DFT results

CsInO₂ (space group No. 194), neutral vacant O site (Va_O), supercell of 32 atoms / r2SCAN+D3(BJ) / calculated largest gap near EF: 1.416 eV / calculated highest occupied to lowest unoccupied eigenvalue gap: 0.787 eV